DFT results

## Nb2CN (Imm2, #44)
optB86b-vdW results
remark: doubtful: it includes the strain energy of another functional's geometry
alloy formation enthalpy from the P-6m2 parent compounds NbN and NbC: -32.32 meV per atom